We ran r²SCAN on a substitutionally disordered alloy of IrSbS0.75Te0.25 in P2_13, no. 198 and found that its volume is 19.7 Å³/atom.
When Sc2RhGe2 in C2/m is calculated with r²SCAN, the PDOS(EF) of scandium 3d orbitals per eV per atom of Sc is 0.57, the PDOS(EF) of rhodium 4d orbitals per eV per atom of Rh is 0.42, the PDOS(EF) of germanium 4s orbitals per eV per atom of Ge is 0.011 and the PDOS(EF) of germanium 4p orbitals per eV per atom of Ge is 0.19.